Computed values

Compound  Symmetry  Theory  Unit cell volume (8 atoms) [Å³]
Be4Te3S  Pm  r²SCAN+D3(BJ)  173.3